Simulation summary

Calculations on HfO2 (010) [Pbca] with a Tc (10-11) [P6_3/mmc] overlayer with r²SCAN+rVV10 with HSE06 band edges (remark: this method failed a lab check: a barrier's change between two metals on one substrate) yield an electron barrier of 1.49 eV and a hole barrier of 4.52 eV.